According to DFT-r2SCAN, a random substitutional alloy of Fe₀.₇₄₆Pt₀.₂₅₄ in Fm-3m (remark: The cell didn't keep the structure that is given, since it was strained by 25%, so its values are those of a distorted form) has a site-averaged size of the atomic-sphere spin moment on iron of 3.00 μ_B and a site-averaged size of the atomic-sphere spin moment on platinum of 0.49 μ_B.